Calculated properties

Within DFT (LDA), orthorhombic ZrSi2O6 [C222, No. 21] is found to have a unit-cell volume (18 atoms) of 304.3 Å³.
Within SevenNet-0 (machine-learned potential), monoclinic Mg2Cd2CaZnO6 [Cm, No. 8] is found to have a volume of the unit cell of 352.4 Å³ and a number of atoms in the cell of 24.
Within PET-OMat-S (machine-learned potential), trigonal HfTi2N3 [P-3m1, No. 164] is found to have a cell volume of 62.16 Å³ and a number of formula units Z of 1.
tetragonal Cu2AuSbSe4 [I-42m, No. 121] was studied in DFT (r2SCAN), where its unit cell volume equals 383.5 Å³, its number of atoms in the cell equals 16 and its volume per atom equals 23.97 Å³.
monoclinic CdBiO2Cl [P2_1/m, No. 11] was studied in OFR2, where its unit cell volume (Z = 2) equals 186.8 Å³ and its volume per atom equals 18.68 Å³.
Within vdW-DF2, In5C3N [P63mc] is found to have a cell volume of 338.7 Å³, a number of formula units Z of 2 and a volume per atom of 18.82 Å³.
Within r2SCANh, triclinic PbLa3Mo6O24 [P1, No. 1] is found to have a cell volume (68 atoms) of 1018 Å³.
Within Tersoff (force field), orthorhombic SiGe [Amm2, No. 38] is found to have a unit cell volume of 340.4 Å³, a number of formula units Z of 8 and a volume per atom of 21.27 Å³.